DFT results

1. GeO₇SiSnZr in P1, #1: DFT (PBEsol) transverse sound velocity vt of the polycrystalline aggregate 3.318 km s⁻¹, Debye temperature (elastic) 465.2 K
2. Nb₅Ta in Cmmm, #65: r2SCAN meta-GGA unscreened plasma frequency 8.12 eV, rms electron group velocity at EF 5.77 ×10⁵ m/s, bulk resistivity × electron mean free path 4.59 ×10⁻¹⁶ Ω m², minimum plasma frequency 7.65 eV, ħω_p (max) 8.40 eV, electrical resistivity times electron mean free path (ρ·λ) for transport along the best axis 4.28 ×10⁻¹⁶ Ω m²
3. ZrTi5Co4Si6 in Amm2: HSE12s volume 13.5 Å3/atom
4. Ba₄HfO₁₂Ti₃ in I4mm, #107, electrons in the conduction band: HSE06+SOC Seebeck coefficient at 300 K and a carrier concentration of 1e+18 cm⁻³ -505 μV K⁻¹, Seebeck coefficient at 300 K and a carrier concentration of 1e+19 cm⁻³ -310 μV K⁻¹, Seebeck coefficient at 300 K and a carrier concentration of 1e+20 cm⁻³ -137 μV K⁻¹, Seebeck coefficient at 300 K and a carrier concentration of 1e+21 cm⁻³ -58 μV K⁻¹
5. AuGa₂Mg₈ in C2/m, #12: r2SCAN meta-GGA nearest-neighbour Mg–Au distance 2.75 Å, nearest-neighbour Mg–Ga distance 2.78 Å
6. AlBr₄Cd in P1̄, #2: r2SCAN+rVV10 shifted to the HSE06 gap photon energy at which the direct absorption coefficient reaches 1 μm⁻¹ 3.74 eV, calculated onset–gap separation (E_onset − E_gap) 0.24 eV, photon energy at which the direct absorption coefficient reaches 10 μm⁻¹ 3.82 eV, direct absorption coefficient at 589 nm 0.00 per μm, ideal solar cell efficiency for a 0.5 μm thick absorber with direct absorption only 0.4 %
7. EuPd3S4 in Pm-3n: HSE06 hybrid DFT calculated band gap Eg 0.00 eV
8. As₂GeHf₃ in Immm, #71: r2SCAN meta-GGA R at λ = 450 nm 43 %, R at λ = 550 nm 40 %, R at λ = 633 nm 36 %, R at λ = 650 nm 36 %
9. CuGa2AsTe2 in I-4m2, Ga on Cu's site: r2SCAN+rVV10 with HSE06 band edges (remark: further charges may be stable) (0/2+) transition level above the valence band 0.64 eV, (0/2+) transition level below the conduction band 0.30 eV
10. Pd₂Si(101̄0)/SrZn₂As₂(0001) interface: r2SCAN+rVV10 d_min (film–substrate) 2.49 Å, interfacial dipole shift 0.37 eV
11. Cl₄CsO₂Re in P2₁/c, #14: r2SCAN meta-GGA average electron effective mass 27.00 mₑ
12. CLa₂SnY in P4/mmm, #123: r2SCAN meta-GGA unscreened plasma frequency 3.01 eV, rms electron group velocity at EF 4.34 ×10⁵ m/s, bulk resistivity × electron mean free path 23.8 ×10⁻¹⁶ Ω m², minimum plasma frequency 2.95 eV, ħω_p (max) 3.12 eV, electrical resistivity times electron mean free path (ρ·λ) for transport along the best axis 22.1 ×10⁻¹⁶ Ω m²